First-principles data

Formula	Symmetry	Theory	Remark	Result
CsNb<sub>2</sub>O<sub>6</sub>Rb	P-1, no. 2	r2SCAN	-	conventional cell volume 353.4 Å³; number of formula units Z 2
CoIr<sub>6</sub>Os<sub>3</sub>	P4/nmm, no. 129	r2SCAN	-	conventional cell volume (Z = 2) 277.8 Å³; volume per atom 13.89 Å³
Al<sub>7</sub>As<sub>2</sub>P<sub>4</sub>Sb	P1, no. 1	r2SCAN	-	conventional cell volume (14 atoms) 312.1 Å³
ordered Cs<sub>0.5</sub>Rb<sub>0.5</sub>BiF<sub>4</sub>	P2/m, no. 10	WC	-	conventional cell volume (12 atoms) 222.0 Å³
Au<sub>4</sub>MgSc	C2/m, no. 12	r2SCAN	-	conventional cell volume 216.2 Å³; number of atoms in the cell 12
TiTaC2	R-3m	r2SCAN	-	conventional cell volume (hexagonal axes) 127.7 Å³; number of atoms in the cell 12
Ba<sub>2</sub>HSb	P4/nmm, no. 129	r²SCAN+rVV10	-	conventional cell volume 253.4 Å³; number of formula units Z 2
YMoN3	P21/m	PET-OMAD-S (machine-learned potential)	-	conventional cell volume (Z = 2) 151.4 Å³
Sc<sub>2</sub>Te<sub>3</sub>	Fddd, no. 70	PBEsol	-	conventional cell volume (80 atoms) 2286 Å³; volume per atom 28.58 Å³
ordered LaFeSi<sub>1.25</sub>Ge<sub>0.75</sub>	Cm, no. 8	SevenNet-0 (machine-learned potential)	-	conventional cell volume 591.8 Å³; number of atoms in the cell 32; volume per atom 18.49 Å³
wurtzite AsIn	P6<sub>3</sub>mc, no. 186	GFN1-xTB (tight binding)	-	conventional cell volume (Z = 2) 112.4 Å³; volume per atom 28.11 Å³
Cu2In2SnSb	R3m	HSE06	-	conventional cell volume (hexagonal axes) 397.4 Å³; number of formula units Z 3
Ga<sub>4</sub>ScV<sub>2</sub>	I4/mmm, no. 139	MACE-MPA-0 (machine-learned potential)	-	conventional cell volume 217.5 Å³; number of atoms in the cell 14
Co<sub>3</sub>Eu<sub>3</sub>Zn	Cmcm, no. 63	PBE+U	-	conventional cell volume (28 atoms) 612.1 Å³
GeNb<sub>8</sub>	Fmmm, no. 69	PBEsol	-	conventional cell volume (36 atoms) 619.7 Å³; volume per atom 17.21 Å³
Cr<sub>3</sub>Mo<sub>3</sub>Sn<sub>2</sub>	R-3, no. 148	PBEsol	-	conventional cell volume (hexagonal axes, Z = 6) 712.0 Å³; volume per atom 14.83 Å³
CNTaZr	R3m, no. 160	r²SCAN+SOC	-	conventional cell volume (hexagonal axes) 139.8 Å³; number of atoms in the cell 12
GeNiPt<sub>7</sub>Si<sub>7</sub>	Pm, no. 6	PET-OMat-S (machine-learned potential)	-	conventional cell volume 242.2 Å³; number of formula units Z 1
CrMnTi<sub>2</sub>Zr<sub>2</sub>	Cmcm, no. 63	HISS	doubtful: it relaxed to a cell whose proportions differ from the given one's by over 8%	conventional cell volume 407.4 Å³; number of atoms in the cell 24
NbAgNi4	F-43m	LDA	-	conventional cell volume (24 atoms) 286.2 Å³
SiSn	I-4m2	PET-OMAD-S (machine-learned potential)	-	conventional cell volume 319.1 Å³; number of formula units Z 6
In<sub>2</sub>O<sub>7</sub>Si<sub>2</sub>	C2/m, no. 12	r²SCAN+D3(BJ)	-	conventional cell volume 261.8 Å³; number of atoms in the cell 22
ordered In<sub>0.4</sub>Ga<sub>0.2</sub>Al<sub>0.4</sub>As	R3m, no. 160	PET-MAD-S 1.6 (machine-learned potential)	-	conventional cell volume (hexagonal axes) 751.7 Å³; number of atoms in the cell 30
Ag<sub>2</sub>CaS<sub>2</sub>	I4/mmm, no. 139	r2SCAN	-	conventional cell volume 203.7 Å³; number of atoms in the cell 10